Ba5TlGe2 (space group I4/mcm); r2SCAN, from the Fermi surface; ⟨ħω_p⟩ 1.23 eV
Hf2SnTe2 (space group R-3m); r2SCAN+rVV10, from the Fermi surface; ⟨ħω_p⟩ 3.51 eV
La3Ir2HgC2 (space group Pmmm); r2SCAN+rVV10, from the Fermi surface; ⟨ħω_p⟩ 4.38 eV
Zr3Mo3As2P (space group P-62m); PBE, from the Fermi surface; ⟨ħω_p⟩ 2.30 eV
Lu4ReTe2 (space group P4/mmm); r2SCAN+rVV10, from the Fermi surface; ⟨ħω_p⟩ 2.86 eV